DFT results

Mg8Zn8Sn8Ge8AsN31 in P1, no. 1 was studied in DFT-HSE06, where its calculated band gap in the presence of spin-orbit coupling equals 2.04 eV.

Within DFT-HSE06, Sr3HfRu2O9 in P-3m1, no. 164 is found to have a calculated band gap Eg of 0.00 eV.